r2SCAN with spin–orbit coupling run on Na2Si2O5 in P21/c, electrons finished: thermopower at 600 K for a doping level of 1e+18 cm⁻³ = -495 μV K⁻¹, thermopower at 600 K for a doping level of 1e+19 cm⁻³ = -300 μV K⁻¹, thermopower at 600 K for a doping level of 1e+20 cm⁻³ = -127 μV K⁻¹
HSE06 with spin–orbit coupling run on calcite-type BO3Sc, electrons as charge carriers finished: thermopower at 600 K for a doping level of 1e+18 cm⁻³ = -724 μV K⁻¹, thermopower at 600 K for a doping level of 1e+19 cm⁻³ = -526 μV K⁻¹, thermopower at 600 K for a doping level of 1e+20 cm⁻³ = -330 μV K⁻¹, thermopower at 600 K for a doping level of 1e+21 cm⁻³ = -150 μV K⁻¹
r2SCAN with spin–orbit coupling run on MgCd3O4 in P-43m, electrons (remark: The undoped crystal's own electrons and holes change the coefficient by 10 μV/K or more up to 10¹⁸ per cm³ at 900 K, and the second set's often at heavier doping and lower temperature too. Those values hang on the gap, and on giving electrons and holes the same relaxation time. r2SCAN usually makes a gap too narrow. HSE06 gives these bands a gap of 1.83 eV) finished: thermopower at 600 K for a doping level of 1e+18 cm⁻³ = -371 μV K⁻¹, thermopower at 600 K for a doping level of 1e+19 cm⁻³ = -186 μV K⁻¹, thermopower at 600 K for a doping level of 1e+20 cm⁻³ = -63 μV K⁻¹
r2SCAN with spin–orbit coupling run on K3Ag3As2 in R-3m, holes finished: thermopower at 600 K for a doping level of 1e+18 cm⁻³ = 618 μV K⁻¹, thermopower at 600 K for a doping level of 1e+19 cm⁻³ = 422 μV K⁻¹, thermopower at 600 K for a doping level of 1e+20 cm⁻³ = 245 μV K⁻¹, thermopower at 600 K for a doping level of 1e+21 cm⁻³ = 126 μV K⁻¹
r2SCAN with spin–orbit coupling run on KScS2 in R-3m, holes finished: thermopower at 600 K for a doping level of 1e+18 cm⁻³ = 639 μV K⁻¹, thermopower at 600 K for a doping level of 1e+19 cm⁻³ = 442 μV K⁻¹, thermopower at 600 K for a doping level of 1e+20 cm⁻³ = 252 μV K⁻¹, thermopower at 600 K for a doping level of 1e+21 cm⁻³ = 83 μV K⁻¹
HSE06 with spin–orbit coupling run on CdP2Si chalcopyrite, electrons as charge carriers finished: thermopower at 600 K for a doping level of 1e+18 cm⁻³ = -462 μV K⁻¹, thermopower at 600 K for a doping level of 1e+19 cm⁻³ = -270 μV K⁻¹, thermopower at 600 K for a doping level of 1e+20 cm⁻³ = -128 μV K⁻¹
r2SCAN with spin–orbit coupling run on hexagonal KSbSn in #186, electrons as charge carriers (remark: The undoped crystal's own electrons and holes change the coefficient by 10 μV/K or more up to 10¹⁸ per cm³ at 600 K and up to 10¹⁹ at 900 K, and the second set's often at heavier doping and lower temperature too. Those values hang on the gap, and on giving electrons and holes the same relaxation time. r2SCAN usually makes a gap too narrow. HSE06 gives these bands a gap of 0.64 eV) finished: thermopower at 600 K for a doping level of 1e+18 cm⁻³ = -509 μV K⁻¹, thermopower at 600 K for a doping level of 1e+19 cm⁻³ = -394 μV K⁻¹, thermopower at 600 K for a doping level of 1e+20 cm⁻³ = -206 μV K⁻¹, thermopower at 600 K for a doping level of 1e+21 cm⁻³ = -70 μV K⁻¹
r2SCAN with spin–orbit coupling run on orthorhombic Ag2GeHgS2Se2 in #42, p-type carriers (remark: The undoped crystal's own electrons and holes change the coefficient by 10 μV/K or more up to 10¹⁸ per cm³ at 300 K, up to 10¹⁹ at 600 K and up to 10²⁰ at 900 K, and the second set's often at heavier doping and lower temperature too. Those values, of which some even have their sign reversed, hang on the gap, and on giving electrons and holes the same relaxation time. r2SCAN usually makes a gap too narrow. HSE06 gives these bands a gap of 0.82 eV) finished: thermopower at 600 K for a doping level of 1e+18 cm⁻³ = -99 μV K⁻¹, thermopower at 600 K for a doping level of 1e+19 cm⁻³ = 273 μV K⁻¹, thermopower at 600 K for a doping level of 1e+20 cm⁻³ = 304 μV K⁻¹, thermopower at 600 K for a doping level of 1e+21 cm⁻³ = 132 μV K⁻¹
HSE06 with spin–orbit coupling run on monoclinic O6Te2Ti in #14, electrons as charge carriers finished: thermopower at 600 K for a doping level of 1e+18 cm⁻³ = -630 μV K⁻¹, thermopower at 600 K for a doping level of 1e+19 cm⁻³ = -434 μV K⁻¹, thermopower at 600 K for a doping level of 1e+20 cm⁻³ = -254 μV K⁻¹, thermopower at 600 K for a doping level of 1e+21 cm⁻³ = -130 μV K⁻¹
HSE06 with spin–orbit coupling run on cubic AuHfIn in #216, electrons as charge carriers finished: thermopower at 600 K for a doping level of 1e+18 cm⁻³ = -415 μV K⁻¹, thermopower at 600 K for a doping level of 1e+19 cm⁻³ = -377 μV K⁻¹, thermopower at 600 K for a doping level of 1e+20 cm⁻³ = -193 μV K⁻¹, thermopower at 600 K for a doping level of 1e+21 cm⁻³ = -63 μV K⁻¹
HSE06 with spin–orbit coupling run on β-O7V2Zn2, p-type carriers finished: thermopower at 600 K for a doping level of 1e+18 cm⁻³ = 747 μV K⁻¹, thermopower at 600 K for a doping level of 1e+19 cm⁻³ = 548 μV K⁻¹, thermopower at 600 K for a doping level of 1e+20 cm⁻³ = 352 μV K⁻¹, thermopower at 600 K for a doping level of 1e+21 cm⁻³ = 167 μV K⁻¹
r2SCAN with spin–orbit coupling run on orthorhombic CuO3Y in #57, electrons as charge carriers (remark: The undoped crystal's own electrons and holes change the coefficient by 10 μV/K or more up to 10¹⁸ per cm³ at 900 K, and the second set's often at heavier doping and lower temperature too. Those values hang on the gap, and on giving electrons and holes the same relaxation time. r2SCAN usually makes a gap too narrow) finished: thermopower at 600 K for a doping level of 1e+18 cm⁻³ = -839 μV K⁻¹, thermopower at 600 K for a doping level of 1e+19 cm⁻³ = -641 μV K⁻¹, thermopower at 600 K for a doping level of 1e+20 cm⁻³ = -443 μV K⁻¹, thermopower at 600 K for a doping level of 1e+21 cm⁻³ = -248 μV K⁻¹